First-principles data

According to r²SCAN, θ-CuAl2 in I4/mcm (spin-orbit: if heavy) has a phonon-limited resistivity at 300 K along the most conductive direction (r2SCAN, with any spin-orbit correction) of 5.42 μΩ-cm, a resistivity anisotropy ρ_max/ρ_min (r2SCAN, with any spin-orbit correction) of 1.04, a Ziman resistivity ρ_e-ph at T = 77 K (r²SCAN plus SOC correction, if any) of 0.68 μΩ-cm, a d ln ρ_e-ph/dT at T = 300 K (r2SCAN, SOC-corrected where applicable) of 0.382 % per K, an electron transport relaxation time τ_tr at 300 K (Drude model, r2SCAN, incl. any SOC correction) of 11.5 fs and an unscreened plasma frequency (r2SCAN, spin-orbit corrected where applicable) of 8.72 eV.